DFT results

Task: estimate the PET-OMat-S (machine-learned potential) result for MnPtPdNi [Pmmm].
Answer: unit cell volume 55.51 Å³, number of atoms in the cell 4 and volume per atom 13.88 Å³

Task: estimate the DFT (r2SCAN) result for rock-salt nickel oxide (remark: not the ground state).
Answer: cell volume 73.51 Å³ and number of atoms in the cell 8

Q: What does DFT (r2SCAN) give for europium carbodiimide (EuCN2) [#166]?
A: The unit-cell volume (hexagonal axes, Z = 3) is 198.6 Å³ and the volume per atom is 16.55 Å³.

Task: estimate the PET-MAD-S 1.6 (machine-learned potential) result for zinc selenide (ZnSe) [#181].
Answer: unit cell volume 123.7 Å³ and number of formula units Z 3

Task: estimate the WC result for barium bismuth zirconium oxide (BaBi2ZrO6) [#148].
Answer: unit cell volume (hexagonal axes, Z = 3) 520.1 Å³ and volume per atom 17.34 Å³

Q: What does MACE-MPA-0 (machine-learned potential) give for barium silver oxide (BaAgO2) [#65]?
A: The volume of the conventional unit cell is 140.6 Å³, the number of formula units Z is 2 and the volume per atom is 17.58 Å³.

Q: What does optB86b-vdW give for CaPtIn2 intermetallic [#63]?
A: The cell volume is 360.6 Å³ and the number of atoms in the cell is 16.

Task: estimate the DFT (PBEsol) result for Sn2GeSi5 [#160].
Answer: unit cell volume (hexagonal axes) 1138 Å³ and number of formula units Z 6